Calculated properties

| Compound | Space group | Case | Method | Energy above the competing-phase mixture (RPBE) [meV per atom] |
|---|---|---|---|---|
| HfTaC2 | R-3m | compare: mixture | RPBE against the same mixture relaxed again | -13 |